DFT results

Mg₃Ga₆Al (Immm, no. 71) | r²SCAN | average net Bader charge per Mg atom: 1.53 e | average net Bader charge per Ga atom: -0.87 e | average net Bader charge per Al atom: 0.60 e
Sr₂PtCu₃ (Pmm2, no. 25) | r²SCAN | imaginary part of the interband dielectric function at 3 eV: 9.5 | imaginary part of the interband dielectric function at 5 eV: 4.1
Sc₆ZrS₈ (Fm-3m, no. 225), neutral Zr(Sc), 30-atom cell, μi = μi(pure element) | MS0 (remark: doubtful: it includes the strain energy of another functional's geometry) | E_form: 1.05 eV
MgCdSi₂As₄ (I-4, no. 82), electron self-trapping | r²SCAN (remark: no self-trapped carrier was found) | self-trapping energy EST: 0.00 eV
Y2Pd4GaGe3 (P-4m2) | r²SCAN | mean atomic volume: 18.2 Å³ per atom
ScZrNiCu (Amm2, no. 38) | r²SCAN | absorption cross section per unit volume of a small sphere in water from 400 to 700 nm: 18 μm²/μm³ | absorption cross section per unit volume of a small sphere in water from 700 to 1350 nm: 5.3 μm²/μm³
Fe2SiS4 (Pnma) | r²SCAN | Curie–Weiss temperature: -358 K
GeSi₇ (P-43m, no. 215) | HSE06 | calculated energy band gap: 0.97 eV
Ti₇NbN₈ (Fm-3m, no. 225) | r²SCAN | net spin moment: 0.00 μ_B/atom
LaCu₂Al₃ (Cmcm, no. 63) | r²SCAN | worst-axis ρ0λ: 44.2 ×10⁻¹⁶ Ω m²
CuFe₅(PO₄)₆ (R3, no. 146) | r²SCAN+U | Cu atomic magnetic moment μ(Cu): -1.05 Bohr magnetons
CdCoIO6 (P312) | r²SCAN | 4d orbital population per Cd atom (occupied states): 9.9 | barycentre of the filled part of the Cd 4d band referenced to the valence band edge Ev: -6.84 eV | 3d orbital population per Co atom (occupied states): 7.2 | barycentre of the filled part of the Co 3d band referenced to the valence band edge Ev: -1.48 eV | 5p orbital population per I atom (occupied states): 1.5 | barycentre of the filled part of the I 5p band referenced to the valence band edge Ev: -7.17 eV
Na4MgSi2Te6 (C2) | r²SCAN+rVV10 | hull distance: 0.0 meV atom⁻¹ | cohesive energy (E_coh): 3.17 eV atom⁻¹ | calculated density: 4.13 g/cc | ΔEf with SOC: -0.781 eV atom⁻¹
Ca2Ni3PtSb4 (P-4m2) | r²SCAN | unscreened plasma frequency: 3.98 eV | vF,rms: 4.87 ×10⁵ m/s | λ × ρ0: 16.6 ×10⁻¹⁶ Ω m² | smallest intraband plasma frequency: 3.47 eV | maximum plasma frequency: 4.21 eV | best-axis ρλ: 14.7 ×10⁻¹⁶ Ω m²
SnGe3Pb3C3 (R3m) | HSE06 | density of states within about 0.4 eV of the Fermi energy: 0.372 states/eV per atom
Cu₃O₂(BO₃) (P2₁/c, no. 14) | r²SCAN+U+rVV10 | G: 48 GPa | tensile modulus: 124 GPa
PtZn3 (Pm-3m), neutral Pt vacancy, 32-atom cell | r²SCAN | density of states within about 0.4 eV of the Fermi energy: 0.293 states/eV per atom
ZnCd3O8 (R-3) | PBEsol (remark: doubtful) | electron band mass: 1.41 m_e
PbGe₂Br₆ (C2/m, no. 12), atomically thin sheet, 2-layer slab | rVV10 | surface electron affinity χ: 4.54 eV
KCuThS3 (Cmcm) | r²SCAN (remark: without LO-TO splitting) | ω_max(Γ): 334 1/cm
RbK₂LaI₆ (R3, no. 146) | MACE-MPA-0 (machine-learned potential) | formation energy per atom: -1.67 eV atom⁻¹
LaNi5P2 (Immm) | r²SCAN | Bader volume averaged over La sites: 19.3 Å^3 | Bader volume averaged over Ni sites: 12.1 Å^3 | Bader volume averaged over P sites: 14.3 Å^3
Al2O3 (P21/c) | r²SCAN | hull distance: 93 meV atom⁻¹ | cohesive energy (E_coh): 6.36 eV atom⁻¹ | calculated density: 3.55 g/cc [experiment: Al2O3 (corundum, R-3c): density 3.98 g/cm³; Al2O3 (phase not stated): cohesive energy 3077 kJ/mol, or 6.378 eV per atom (298 K, atomisation enthalpy at 25 C, from thermochemical cycle)]
Ti₂MnIr₂ZnAl₂ (P-4m2, no. 115) | r²SCAN | calculated energy band gap: 0.00 eV